Simulation summary

Within PBEsol+DMFT at 600 K with no U on the anions, BiMg2FeO6 [#146] is found to have an optical absorption edge of the insulator at α = 5 μm⁻¹ from dynamical mean-field theory of 1.3 eV, an absorption coefficient at a wavelength of 633 nm from dynamical mean-field theory of 9.4 per μm, a R(633 nm) from DMFT of 16 %, an energy gap of the paramagnetic state in the DFT+DMFT calculation of optical properties of 0.6 eV and a DMFT-calculated solar absorptivity of the insulator at a film thickness of 200 nm of 71 %.
Mobile electrons in lithium fluorosulfate (LiSO3F) [#12] was studied in HSE06 + SOC, where its Seebeck coefficient S at T = 600 K and doping concentration 1e+18 cm⁻³ equals -524 μV/K, its Seebeck coefficient S at T = 600 K and doping concentration 1e+19 cm⁻³ equals -328 μV/K and its Seebeck coefficient S at T = 600 K and doping concentration 1e+20 cm⁻³ equals -147 μV/K.
Cu4ZnAl [#12] was studied in r2SCAN, where its elastic stiffness constant C46 equals -2.0 GPa.
monoclinic yttrium disilicate (010) covered by yellow thallium iodide (010) was studied in r2SCAN+rVV10, where its work of separation equals 0.668 J/m², its shortest interatomic distance across the interface equals 2.38 angstrom and its interfacial dipole shift equals 1.21 eV.